Computed values

compound & space group & system & method & remark & result \\
\hline
TiSnS3 & Pnma & - & r2SCAN with spin–orbit coupling & The undoped crystal's own electrons and holes change the coefficient by 10 μV/K or more up to 10¹⁹ per cm³ at 600 K and up to 10²⁰ at 900 K, and the second set's often at heavier doping and lower temperature too. Those values hang on the gap, and on giving electrons and holes the same relaxation time. r2SCAN usually makes a gap too narrow. HSE06 gives these bands a gap of 0.82 eV & Seebeck coefficient at zero doping and T = 300 K 185 uV/K; Seebeck coefficient at zero doping and T = 600 K 88 uV/K; Seebeck coefficient at zero doping and T = 900 K 50 uV/K \\
TiNbCu & P21/m & - & r2SCAN & - & density of states at the Fermi energy 0.74 per eV per atom \\
Nb$_3$TiB$_2$Sn$_2$ & No. 156 & using the Nb$_3$TiC$_2$Sn$_2$ cell parameters & r2SCAN & - & average nearest-neighbour interatomic distance 2.394 angstrom; avg. NN distance at the B site (6 neighbors) 2.228 angstrom \\
TiCoSi & P-62m & - & r2SCAN & - & maximum integrated spin magnetization within an atomic sphere 0.99 Bohr magnetons; average spin splitting within 1 eV below the valence band maximum 0.005 eV; splitting between spin-up and spin-down bands averaged over the bottom 1 eV of empty states 0.008 eV; highest degree of spin polarisation of an electric current 0.0 %; energy by which the best altermagnetic configuration is favored over the best non-altermagnetic one 8.8 meV per magnetic atom \\